Simulation summary

W3P (space group #121) / r2SCAN meta-GGA / real part of the dielectric constant at a wavelength of 633 nm: -2.8 / imaginary part of the relative permittivity at 633 nm: 32
amorphous Si0.74Ca0.26O0.963N0.518 / r2SCAN+rVV10 (remark: a learned potential made the glass) / mass density: 2.752 g/cm^3 / Young's modulus E: 104.669 GPa / average coordination number of the cations: 4.523 / average nearest-neighbor bond length: 1.938 Å / E_form: -2.382 eV/atom
Ca2PbCuF8 (space group #2) / r2SCAN meta-GGA / magnetic polarization J: 0.069 T
Zr2PdCu (space group #123), +1% uniaxial strain along [110] / EAM (force field) (remark: doubtful: it relaxed to a cell whose proportions differ from the given one's by over 8%) / strain energy per atom: 0.375 meV per atom / uniaxial tensile stress (negative in compression): 0.676 GPa
NiU3O10 (space group #2) / r2SCAN+U / avg. Bader charge (Ni): 1.44 e / avg. Bader charge (U): 3.07 e / avg. Bader charge (O): -1.06 e
MgCd7Te16 (space group P-1) / HSE06 hybrid DFT / computed energy gap: 1.1 eV
C16H20NiO10 (space group P-1) / r2SCAN+rVV10 / H–O nearest-neighbor distance: 0.98 Å / H–C nearest-neighbor distance: 1.08 Å / C–O nearest-neighbor distance: 1.26 Å / C–C nearest-neighbor distance: 1.38 Å / Ni–O nearest-neighbor distance: 2.03 Å
Ba2HfSe4 (space group #11) / r2SCAN+rVV10 / conduction-band effective mass: 0.72 m_0